{"compound": "TaPt7", "space_group": "C2/m", "method": "r2SCAN meta-GGA", "energy above the hull (EAH) [meV atom⁻¹]": 36, "E_coh [eV per atom]": 6.41, "electronic DOS g(EF) [per eV per atom]": 0.67, "bare Sommerfeld coefficient [mJ/(mol K²)]": 12.72, "ρ [g/cm³]": 20.77, "formation energy with SOC [eV per atom]": -0.420}
{"compound": "YSiF7", "space_group": "P21", "method": "r2SCAN meta-GGA", "vibrational entropy S_vib at T = 50 K [J/(mol K)]": 11.7, "vibrational entropy S_vib at T = 100 K [J/(mol K)]": 44.1, "vibrational entropy S_vib at T = 200 K [J/(mol K)]": 115.2, "vibrational entropy S_vib at T = 298 K [J/(mol K)]": 177.3, "vibrational entropy S_vib at T = 600 K [J/(mol K)]": 311.4, "vibrational entropy S_vib at T = 1000 K [J/(mol K)]": 420.3}
{"compound": "Pr2AuP3", "space_group": "Pnma", "method": "r2SCAN meta-GGA", "remark": "4f levels left out", "energy above the hull (EAH) [meV atom⁻¹]": 40, "electronic DOS g(EF) [per eV per atom]": 0.09, "bare Sommerfeld coefficient [mJ/(mol K²)]": 1.32, "ρ [g/cm³]": 7.05, "formation energy with SOC [eV per atom]": -1.184}
{"compound": "fct CoPt", "system": "+3% biaxial strain in the (001) plane", "method": "PBEsol+DMFT", "electronic specific-heat coefficient γ [mJ/(mol K²)]": 47.20}
{"compound": "MgNiO2", "space_group": "R-3m", "method": "r2SCAN+U", "vibrational entropy S_vib at T = 50 K [J/(mol K)]": 1.2, "vibrational entropy S_vib at T = 100 K [J/(mol K)]": 8.8, "vibrational entropy S_vib at T = 200 K [J/(mol K)]": 36.4, "vibrational entropy S_vib at T = 298 K [J/(mol K)]": 63.6, "vibrational entropy S_vib at T = 600 K [J/(mol K)]": 124.0, "vibrational entropy S_vib at T = 1000 K [J/(mol K)]": 172.8}
{"compound": "HfV2Ga4", "space_group": "I4/mmm", "method": "PBEsol+DMFT", "electronic specific-heat coefficient γ [mJ/(mol K²)]": 6.622}
{"compound": "rock-salt SnTe", "space_group": "Fm-3m", "method": "GGA-PBEsol", "mean coefficient of linear thermal expansion at room temperature [ppm/°C]": 18.30, "heat-capacity-weighted average of the mode Grüneisen parameters at room temperature": 2.077, "constant-pressure heat capacity at room temperature [J/(mol K)]": 50.88, "entropy (298.15 K) [J/(mol K)]": 99.76, "lab value": "linear thermal expansion coefficient = 21.3 10⁻⁶/K (298 K), heat capacity = 12.422 cal/(mol K) (298 K), standard entropy = 98.7 J/(mol K) (298 K)"}
{"compound": "Sr2LaTi2O7", "space_group": "Cm", "method": "r2SCAN+U", "energy above the hull (EAH) [meV atom⁻¹]": 6, "electronic DOS g(EF) [per eV per atom]": 0.06, "bare Sommerfeld coefficient [mJ/(mol K²)]": 1.7, "ρ [g/cm³]": 5.49}
{"compound": "CrMnGe", "space_group": "P63/mmc", "method": "PBEsol+DMFT", "electronic specific-heat coefficient γ [mJ/(mol K²)]": 18.789}
{"compound": "HfCr3C2N2", "space_group": "C2/m", "method": "PBEsol+DMFT", "electronic specific-heat coefficient γ [mJ/(mol K²)]": 12.384}
{"compound": "MgZrPdCu", "space_group": "F-43m", "method": "r2SCAN meta-GGA", "energy above the hull (EAH) [meV atom⁻¹]": 23, "E_coh [eV per atom]": 4.27, "electronic DOS g(EF) [per eV per atom]": 0.73, "bare Sommerfeld coefficient [mJ/(mol K²)]": 6.84, "ρ [g/cm³]": 7.07}
{"compound": "La5Ir2Cu", "space_group": "I4/mcm", "method": "r2SCAN meta-GGA", "energy above the hull (EAH) [meV atom⁻¹]": 63, "E_coh [eV per atom]": 5.22, "electronic DOS g(EF) [per eV per atom]": 1.13, "bare Sommerfeld coefficient [mJ/(mol K²)]": 21.28, "ρ [g/cm³]": 8.52, "formation energy with SOC [eV per atom]": -0.490}
{"compound": "Li3Ca2USe6", "space_group": "C2/m", "method": "r2SCAN meta-GGA", "constant-volume heat capacity at 50 K [J/(mol K)]": 97, "constant-volume heat capacity at 100 K [J/(mol K)]": 204, "constant-volume heat capacity at 200 K [J/(mol K)]": 269, "constant-volume heat capacity at 298 K [J/(mol K)]": 284, "constant-volume heat capacity at 600 K [J/(mol K)]": 295, "constant-volume heat capacity at 1000 K [J/(mol K)]": 298}
{"compound": "V2RhS4Se2", "space_group": "P3m1", "method": "PBEsol+DMFT", "electronic specific-heat coefficient γ [mJ/(mol K²)]": 28.359}
{"compound": "MgTiRhZn", "space_group": "P4mm", "method": "r2SCAN meta-GGA", "energy above the hull (EAH) [meV atom⁻¹]": 26, "E_coh [eV per atom]": 3.83, "electronic DOS g(EF) [per eV per atom]": 0.54, "bare Sommerfeld coefficient [mJ/(mol K²)]": 5.12, "ρ [g/cm³]": 6.35}
{"compound": "MnRhTe", "space_group": "F-43m", "method": "r2SCAN meta-GGA", "energy above the hull (EAH) [meV atom⁻¹]": 31, "E_coh [eV per atom]": 4.10, "electronic DOS g(EF) [per eV per atom]": 0.43, "bare Sommerfeld coefficient [mJ/(mol K²)]": 3.06, "ρ [g/cm³]": 8.20, "formation energy with SOC [eV per atom]": -0.439}